DFT results

trigonal CeCuPH in P$\bar{3}$m1, #164 was studied in DFT-r2SCAN, where its centroid of the occupied P 3p PDOS (E$_F$ = 0) equals -3.38 eV, its H 1s orbital occupancy per atom equals 1.2 and its centroid of the occupied H 1s PDOS (E$_F$ = 0) equals -5.11 eV.

orthorhombic Cu$_2$GaS$_3$ in Imm2, #44 was studied in DFT-r2SCAN, where its centroid of the occupied S 3p PDOS (E$_F$ = 0) equals -3.76 eV.

rhombohedral Sn$_3$IrS$_8$ in R$\bar{3}$m, #166 was studied in r2SCAN+rVV10, where its centroid of the occupied S 3p PDOS (E$_F$ = 0) equals -2.52 eV.

Within r2SCAN+rVV10, monoclinic Y$_5$TeSe$_5$ in C2/m, #12 is found to have a centroid of the occupied Se 4p PDOS (E$_F$ = 0) of -4.39 eV.